DFT results

We ran PET-OMat-S (machine-learned potential) on Na2TaNbO6 (space group R3, rhombohedral) and found that its cell volume V (hexagonal axes) is 403.5 Å³ and its number of formula units Z is 3.

When Li2MgBi (space group P4/mmm, tetragonal) is calculated with DFT (PBE), the unit cell volume (Z = 1) is 84.96 Å³.

We ran PET-OMat-S (machine-learned potential) on BeCd5S2Te4 (space group P3m1, trigonal) and found that its unit cell volume (Z = 1) is 366.4 Å³.

We ran r2SCAN meta-GGA on TaRu16Si15 (space group P4/mmm, tetragonal) and found that its volume of the unit cell (32 atoms) is 402.9 Å³.

When MgRhB4 (space group Cmmm) is calculated with DFT-LDA, the conventional cell volume is 217.7 Å³ and the number of formula units Z is 4.

When Y2Mn2Ga2Si (space group C2/m) is calculated with r2SCAN meta-GGA, the unit cell volume is 255.7 Å³ and the number of atoms in the cell is 14.

We ran HSE06 hybrid DFT on LiHSe (space group Ama2) and found that its conventional cell volume is 221.1 Å³ and its number of formula units Z is 4.

When HgCd2Br6 (space group P-31m, trigonal) is calculated with r2SCAN+rVV10, the volume of the conventional unit cell is 260.5 Å³, the number of atoms in the cell is 9 and the volume per atom is 28.94 Å³.

When Ta6C5 (space group C2/m, monoclinic) is calculated with r2SCAN meta-GGA, the unit-cell volume (22 atoms) is 262.5 Å³ and the volume per atom is 11.93 Å³.

When Co2NiCuIn4 (space group Pmm2, orthorhombic) is calculated with HSE06 hybrid DFT (remark: doubtful), the unit cell volume is 130.8 Å³, the number of formula units Z is 1 and the volume per atom is 16.35 Å³.

When CaAsO2Cl (space group P2_1/m, monoclinic) is calculated with DFT (PBEsol), the volume of the conventional unit cell (Z = 2) is 175.0 Å³ and the volume per atom is 17.50 Å³.

We ran optB86b-vdW on ZrTa2Ti3 (space group P4/mmm, tetragonal) and found that its volume of the unit cell (6 atoms) is 108.8 Å³.